Simulation summary

Compound	Symmetry	Theory	Lightness in the CIE L*a*b* color space	a* coordinate in CIELAB color space	b* (CIELAB color)	Metric chroma C*_ab
Y3ZnAl2	P-3m1, No. 164	r2SCAN	81	0.00	1	1